Calculated properties

compound & space group & theory & maximum effective transverse piezoelectric coefficient e$_{31}$,f [C m⁻²] & highest figure of merit for piezoelectric energy harvesting [GPa] \\
\hline
BaCu$_{2}$O$_{8}$V$_{2}$ & I$\bar{4}$2d, no. 122 & r2SCAN and HSE06 & 0.51 & 2.3 \\